DFT results

Re(0001) deposited on MoSi2(001) | r2SCAN+rVV10 | ideal work of separation: 4.80 J/m² | work of adhesion (lesser of the work of separation and twice the metal surface energy): 4.80 J/m² | wetting angle: 60 deg | interface distance d_int: 1.93 Å
I41/amd Sn(110) on Imm2 Cu2SnTe3(010) | r2SCAN+rVV10 | ideal work of separation: 0.736 J/m² | minimum interfacial distance: 2.56 Å | interfacial contact potential: -0.000584 eV
Co2MnGa(110) grown on YScO3(001) | r2SCAN+rVV10 (remark: this method failed a lab check: work of separation) | ideal work of separation: 1.85 J/m²
In(101) deposited on B-terminated AlB2(10−14) | r2SCAN+rVV10 | ideal work of separation: 1.54 J/m² | work of adhesion (lesser of the work of separation and twice the metal surface energy): 1.03 J/m² | wetting angle: 0 deg | interface distance d_int: 1.91 Å